DFT results

crystal  symmetry  case  observed  method  result
Ni2Ga3  P-3m1  -  -  r2SCAN meta-GGA  ρ 7.98 g/cm^3; energy above the lowest-energy combination of other phases -41 meV/atom; atomisation energy per atom 3.99 eV/atom; total density of states (TDOS) at EF 0.26 per eV per atom
CsBaSbSe4  P21/m  -  -  DFT (PBE)  ρ 4.28 g/cm^3; energy above the lowest-energy combination of other phases 6 meV/atom; atomisation energy per atom 3.28 eV/atom
cubic strontium dichloride  -  under 1 GPa pressure  SrCl2 (fluorite, Fm-3m) at ambient pressure: Poisson's ratio = 0.327 (single crystal, 298 K, isotropic Hill average from single-crystal elastic constants, Brillouin scattering), longitudinal speed of sound = 4.284 km/s (single crystal, 298 K, isotropic Hill average from single-crystal elastic constants, Brillouin scattering), transverse speed of sound = 2.173 km/s (single crystal, 298 K, isotropic Hill average from single-crystal elastic constants, Brillouin scattering), Debye temperature = 236.7 K (298 K, from elastic constants, from Hill average velocities, Brillouin scattering elastic constants)  DFT (PBEsol)  ν_VRH 0.337; speed of sound (longitudinal, polycrystalline) 4.417 km/s; transverse sound velocity vt of the polycrystalline aggregate 2.192 km/s; Debye temperature (elastic) 244.5 K
WMo2N3  C2/m  C2/m-ordered, unlike-pair fraction 33%  -  PET-MAD-S 1.6 (machine-learned potential)  ΔEf -0.45 eV/atom
Rb2FeI4  P21  -  -  r²SCAN+rVV10  V/N 42.3 A^3/atom
B32 LiGa  -  (001) in-plane biaxial strain of -2%  -  MACE-MPA-0 (machine-learned potential)  lowest q = 0 optical phonon frequency ν_opt (minus sign if imaginary) 149.3 1/cm
Si3N4 (trisilicon tetranitride)  Fd-3m  lattice fixed to that of Ge3N4  unstrained Si3N4 (γ, spinel, Fd-3m): band gap = 5.05 eV  DFT (PBE)  calculated direct gap Eg,dir 2.772 eV
AlIn2N2P  I-4m2  -  -  DFT (PBEsol)  ΔEf -0.34 eV/atom
zinc-blende AlP  F-43m  +3% biaxial strain in the (001) plane, other dimensions held  unstrained AlP (F-43m): band gap = 2.45 eV (300 K, indirect)  LDA (VWN)  calculated band-gap energy 1.38 eV
spinel CuInSnS4  Imma  -  CuInSnS4 (cubic, Fd-3m): density = 4.86 g/cm³ (direct density measurement)  r2SCAN meta-GGA  ρ 4.85 g/cm^3; energy above the lowest-energy combination of other phases -17 meV/atom; atomisation energy per atom 3.65 eV/atom
La3ZnAg2  P-3m1  -  -  PET-OMAD-S (machine-learned potential)  ΔEf -0.34 eV/atom
La2Pt2InGe3  Immm  -  -  DFT (PBEsol)  V/N 21.1 A^3/atom